HSE06+D3 gives dibismuth tritelluride (Bi2Te3) (R-3m, No. 166) a conventional cell volume (hexagonal axes) of 485.9 Å³ and a number of formula units Z of 3. hybrid DFT (HSE06) predicts that wurtz-stannite MgCu2SiS4 has a conventional cell volume (16 atoms) of 302.0 Å³.